Task: estimate the r²SCAN result for Co$_{2}$FePt$_{3}$ (Cmmm).
Answer: d$_{NN}$(Co–Co) 2.60 Å, NN Fe–Co separation 2.62 Å, NN Fe–Pt separation 2.62 Å and NN Co–Pt separation 2.63 Å

Task: estimate the MVS result for OSc$_{2}$Zr (Cmmm).
Answer: near-Fermi-level density of states (DOS, window half-width ≈ 0.2 eV) 0.816 states/eV per atom and mean Fermi velocity ⟨v$_{F}$⟩ 3.148 10⁵ m/s

Q: What does HISS give for InGa4As2Sb3 (Imm2) (-1% biaxial strain in the (001) plane)?
A: The average volume per atom is 27 A^3/atom.

Q: What does r²SCAN give for Mg$_{6}$O$_{8}$Si (Fm-3m) (temperature: 300)?
A: The maximum directional lattice thermal conductivity at 300 K from the Boltzmann transport equation with r2SCAN is 16.97 W/m-K, the Tr(κ$_{L}$)/3 of the isotopically pure material at 300 K (BTE, r2SCAN functional) is 17.52 W/m-K, the proportion of heat-carrying phonon scattering due to four-phonon interactions in an r2SCAN BTE calculation at 300 K is 3.2 %, the phonon mean free path at 50% cumulative lattice thermal conductivity at 300 K (BTE, r2SCAN) is 41.8 nm, the lattice thermal conductivity along the a axis at 300 K from the Boltzmann transport equation with r2SCAN is 16.97 W/m-K and the κ$_{ph}$(300 K) parallel to b from the Peierls–Boltzmann equation at the r²SCAN level is 16.97 W/m-K.

Q: What does r²SCAN give for BF$_{4}$Ga (Pnma) (remark: without LO-TO splitting)?
A: The highest-frequency Γ mode without LO–TO splitting is 1147 1/cm.

Q: What does HSE give for B$_{2}$CaS$_{4}$ (R-3)?
A: The computed bandgap energy is 3.8 eV.

Task: estimate the r2SCAN+rVV10 result for a substitutional Mn impurity at the Cr site (Mn$_{Cr}$) in CrF$_{6}$MgRb (P312) (1/6 substitution).
Answer: net μ$_{spin}$ per cell 19 μB and largest single-site spin moment (m$_{max}$) 3.416 μB

Q: What does HSEsol give for Ga$_{2}$In (I4/mmm) (lattice fixed to that of InSn$_{2}$)?
A: The computed bandgap energy is 0.0 eV.

Task: estimate the r2SCAN+U and HSE06 result for pyrochlore In$_{2}$Mn$_{2}$O$_{7}$.
Answer: ε$_{s}$ 20

Task: estimate the GGA-PBEsol result for Hg2AlGa3Se4 (Cm).
Answer: longitudinal wave velocity of the polycrystalline aggregate 2.350 km/s, polycrystalline shear wave velocity 1.282 km/s and elastic Debye temperature θ$_{D}$ 142.8 K

Task: estimate the r2SCAN+rVV10 result for a film of Pt$_{3}$Te$_{4}$(0001) [R-3m] on Ta$_{2}$O$_{5}$(110) [C2/c] (remark: this method failed a lab check: work of separation).
Answer: work of separation W$_{sep}$ 0.508 J m-2

Task: estimate the r²SCAN result for Cl$_{6}$Li$_{2}$Np (P4$_{2}$/mnm).
Answer: E_above_hull 0.0 meV/atom, cohesive energy E$_{c}$ 3.83 eV atom⁻¹, mass per unit volume 3.52 g/cm³ and heat of formation with spin-orbit effects included -2.131 eV atom⁻¹

Q: What does r²SCAN give for AgPdSc$_{4}$Zn$_{2}$ (R-3m)?
A: The elastic modulus c$_{11}$ is 156 GPa, the elastic modulus c$_{12}$ is 65.8 GPa, the elastic modulus c$_{13}$ is 54.3 GPa, the elastic modulus c$_{33}$ is 170 GPa, the elastic modulus c$_{44}$ is 36.1 GPa and the elastic modulus c$_{14}$ is -13.6 GPa.

Q: What does r2SCAN with HSE06 band edges give for an O vacancy (V$_{O}$) in LaO$_{3}$Tm (Pnma) (Wyckoff site 4c, atomic coordinates 0.45, 0.25, 0.62) (remark: further charges may be stable)?
A: The ZPL (h⁺ capture at q = +1) is 3.24 eV, the Franck–Condon relaxation energy on hole trapping by the +1 charge state is 0.92 eV, the mean phonon energy ħω for hole capture at q = +1 is 45 meV, the lower-bound Huang-Rhys factor for capture of a hole by the defect with charge +1 is 20.6, the ΔE$_{b}$ (classical, nonradiative hole capture, q = +1) is 1.46 eV and the peak emission energy E$_{em}$ for hole capture at charge +1 (if radiative) is 2.32 eV.

Task: estimate the B3LYP result for TbN (Fm-3m).
Answer: isotropic modulus of rigidity 122 GPa, E$_{iso}$ 293 GPa, Poisson coefficient ν in the isotropic approximation 0.198, stiffness matrix element C11 315 GPa, stiffness matrix element C12 85.3 GPa and stiffness matrix element C13 85.3 GPa

Q: What does PET-OMAD-S (machine-learned potential) give for MgWS4 (P2/c)?
A: The lowest optical phonon frequency at Γ (imaginary shown as negative) is 50.57 1/cm.

Task: estimate the HSE06 + spin-orbit coupling result for n-type carriers in barium triselenide (P-42$_{1}$m).
Answer: maximum power factor divided by relaxation time at 300 K with a Seebeck coefficient magnitude of at least 100 μV/K 5.5 ×10¹⁰ W/(m K² s) and maximum power factor divided by relaxation time at 600 K with a Seebeck coefficient magnitude of at least 100 μV/K 28 ×10¹⁰ W/(m K² s)

Q: What does r²SCAN give for As$_{2}$CsRu$_{2}$ (I4/mmm)?
A: The shear modulus of elasticity is 23.4 GPa, the Young's modulus is 59.4 GPa, the Poisson coefficient is 0.27, the mass per unit volume is 6.61 g/cm³, the K is 43.1 GPa and the universal anisotropy index (5G_V/G$_{R}$ + K$_{V}$/K$_{R}$ − 6) is 1.4.

Q: What does r2SCAN+rVV10 give for C$_{2}$H$_{14}$N$_{2}$Nd$_{2}$O$_{16}$S$_{4}$ (P2$_{1}$/c) (remark: 4f levels left out)?
A: The E_above_hull is 68 meV/atom and the mass per unit volume is 3.02 g/cm³.

Q: What does MACE-MPA-0 (machine-learned potential) give for AlBGaP$_{3}$ (Imm2)?
A: The average volume per atom is 17 A^3/atom.

Task: estimate the r2SCAN+rVV10 result for C20H14CuN10O14S4 (P-1).
Answer: NN C–H separation 1.08 Å, NN O–N separation 1.22 Å, NN C–O separation 1.26 Å, NN C–N separation 1.30 Å, d$_{NN}$(C–C) 1.37 Å and NN C–S separation 1.72 Å

Q: What does r2SCAN+rVV10 give for BeRh2SiS6 (P21/c) (no spin)?
A: The mass per unit volume is 4.20 g/cm³ and the cohesive energy E$_{c}$ is 4.58 eV atom⁻¹.

Q: What does r²SCAN give for BNRhY (P4/nmm)?
A: The free-carrier plasma energy without interband screening is 3.44 eV, the lowest principal unscreened plasma frequency is 3.35 eV, the lowest plasmon energy ħω_pl is 16.89 eV, the percentage of solar radiation absorbed by an opaque slab is 54 %, the visible light transmittance of a 10 nm film is 39 % and the width of the hyperbolic region is 0.00 eV.

Q: What does r2SCAN+rVV10 give for AsCs$_{2}$LiS$_{4}$ (Cmc2$_{1}$)?
A: The average volume per atom is 29 A^3/atom.

Q: What does r2SCAN+U give for Ni$_{3}$O$_{7}$Zn (R-3)?
A: The B$_{0}$ is 123 GPa.

Task: estimate the r2SCAN+rVV10 result for amorphous Hf$_{0.53}$Sr$_{0.3}$Sc$_{0.17}$O$_{1.615}$ (remark: a learned potential made the glass).
Answer: glass-limit thermal conductivity at 300 K from Cahill's formula 0.84 W/m-K, glass-limit thermal conductivity from Cahill's formula for T ≫ Θ$_{D}$ 0.93 W/m-K, longitudinal acoustic (LA) sound velocity v$_{LA}$ 4.73 km/s and shear sound velocity 2.47 km/s

Q: What does HSE give for As$_{2}$Ga$_{3}$O$_{14}$TeTl$_{3}$ (P321)?
A: The net magnetization is 0.0 μ_B/atom.

Q: What does PET-OMat-S (machine-learned potential) give for IrPt2Ag (Pmmm)?
A: The ΔH$_{f}$ is 0.1 eV atom⁻¹.

Task: estimate the r2SCAN+U result for CoF$_{6}$Fe (P-1).
Answer: elastic modulus c$_{24}$ 29.5 GPa, elastic modulus c$_{25}$ 5.7 GPa, elastic modulus c$_{26}$ -5.2 GPa, elastic modulus c$_{34}$ -1.8 GPa, elastic modulus c$_{35}$ -0.4 GPa and elastic modulus c$_{36}$ -0.3 GPa

Q: What does r²SCAN give for HfMgMnSe$_{4}$ (Imma)?
A: The hole eff. mass (a direction) is 0.58 m_e, the b-axis hole mass m$_{h}$,b is 0.98 m_e and the effective mass of holes in the c direction is 3.1 m_e.

Q: What does r2SCAN+rVV10 with HSE06 band edges give for CuFeO$_{2}$(01-12) [R-3m] with a MgSiAs$_{2}$(101) [I-42d] overlayer?
A: The VBO (MgSiAs$_{2}$ relative to CuFeO$_{2}$) is 0.48 eV and the CBO (MgSiAs$_{2}$ relative to CuFeO$_{2}$) is 0.52 eV.

Task: estimate the r²SCAN result for As$_{2}$CrSc (R-3m).
Answer: absorption cross section per unit volume of a small sphere in water from 400 to 700 nm 13 μm²/μm³ and absorption cross section per unit volume of a small sphere in water from 700 to 1350 nm 5.3 μm²/μm³